With DFT-r2SCAN, we obtain for AlRh5Ca2B2 (P4/mbm, No. 127) an average interband contribution to Im(ε) in the 800–2500 nm range of 30.
With DFT-r2SCAN, we obtain for Mg4Ba2Ge3Si (P-4m2, No. 115) an average interband contribution to Im(ε) in the 800–2500 nm range of 8.9.
Calculations on Mg4CaGe2 (P42/mnm, No. 136) with DFT-r2SCAN yield an average interband contribution to Im(ε) in the 800–2500 nm range of 23.
Calculations on Y2Sc2Sn2O (I4/mmm) with DFT-r2SCAN yield an average interband contribution to Im(ε) in the 800–2500 nm range of 18.
With DFT-r2SCAN, we obtain for CuPt2Fe (R-3m, No. 166) an average interband contribution to Im(ε) in the 800–2500 nm range of 37.
Calculations on Pd4TaTi (P4/mmm, No. 123) with DFT-r2SCAN yield an average interband contribution to Im(ε) in the 800–2500 nm range of 18.
Calculations on HfReSi (P-62m) with DFT-r2SCAN yield an average interband contribution to Im(ε) in the 800–2500 nm range of 13.
Calculations on BiY4Sb2As (P2/m, No. 10) with r2SCAN+rVV10 yield an average interband contribution to Im(ε) in the 800–2500 nm range of 8.5.
Calculations on IrPrGe2 (Immm, No. 71) with DFT-r2SCAN yield an average interband contribution to Im(ε) in the 800–2500 nm range of 25.
Calculations on Rh6HfSiP3 (P-6, No. 174) with DFT-r2SCAN yield an average interband contribution to Im(ε) in the 800–2500 nm range of 29.
Calculations on NbMoS3 (P21/m) with DFT-r2SCAN yield an average interband contribution to Im(ε) in the 800–2500 nm range of 13.
With DFT-r2SCAN, we obtain for RhCo2Ti5Zr2 (P4/mbm, No. 127) an average interband contribution to Im(ε) in the 800–2500 nm range of 50.
Calculations on Pd5In2Ga (Pbam) with DFT-r2SCAN yield an average interband contribution to Im(ε) in the 800–2500 nm range of 53.
Calculations on Sr2NiCuSn4 (Amm2) with DFT-r2SCAN yield an average interband contribution to Im(ε) in the 800–2500 nm range of 24.
Calculations on GaVTiN (P-3m1, No. 164) with DFT-r2SCAN yield an average interband contribution to Im(ε) in the 800–2500 nm range of 34.
With DFT-r2SCAN, we obtain for MnMoSrP2 (I-4m2, No. 119) an average interband contribution to Im(ε) in the 800–2500 nm range of 19.
Calculations on TaTe5 (Cmcm, No. 63) with r2SCAN+rVV10 yield an average interband contribution to Im(ε) in the 800–2500 nm range of 24.
Calculations on AuPd9Mg2 (P4/mmm, No. 123) with DFT-r2SCAN yield an average interband contribution to Im(ε) in the 800–2500 nm range of 47.
With DFT-r2SCAN, we obtain for Zr2V3Si4 (P21/c) an average interband contribution to Im(ε) in the 800–2500 nm range of 38.
Calculations on PtZr3C (Imma, No. 74) with DFT-r2SCAN yield an average interband contribution to Im(ε) in the 800–2500 nm range of 26.
Calculations on Zn4CaGe3 (P4/mmm, No. 123) with DFT-r2SCAN yield an average interband contribution to Im(ε) in the 800–2500 nm range of 22.
With DFT-r2SCAN, we obtain for Mo2Rh5Pt2 (C2/m) an average interband contribution to Im(ε) in the 800–2500 nm range of 100.
With DFT-r2SCAN, we obtain for Ni3SiB (C2/m, No. 12) an average interband contribution to Im(ε) in the 800–2500 nm range of 33.
With DFT-r2SCAN, we obtain for Ru2SrSb2 (I4/mmm, No. 139) an average interband contribution to Im(ε) in the 800–2500 nm range of 16.
With DFT-r2SCAN, we obtain for In2Zn4Zr3 (C2/m, No. 12) an average interband contribution to Im(ε) in the 800–2500 nm range of 23.
Calculations on AuPd3As8 (R-3, No. 148) with DFT-r2SCAN yield an average interband contribution to Im(ε) in the 800–2500 nm range of 25.
With DFT-r2SCAN, we obtain for ZrTi5C3 (C2/m) an average interband contribution to Im(ε) in the 800–2500 nm range of 22.
With DFT-r2SCAN, we obtain for WNi2Pt6 (C2/m) an average interband contribution to Im(ε) in the 800–2500 nm range of 83.
With DFT-r2SCAN, we obtain for InHf4MgN2 (P-6m2, No. 187) an average interband contribution to Im(ε) in the 800–2500 nm range of 34.
With DFT-r2SCAN, we obtain for Ca2CuP (Amm2) an average interband contribution to Im(ε) in the 800–2500 nm range of 11.
Calculations on InRh3La2Ge4 (P-4m2, No. 115) with DFT-r2SCAN yield an average interband contribution to Im(ε) in the 800–2500 nm range of 30.
Calculations on MoIrZn2 (P4mm) with DFT-r2SCAN yield an average interband contribution to Im(ε) in the 800–2500 nm range of 14.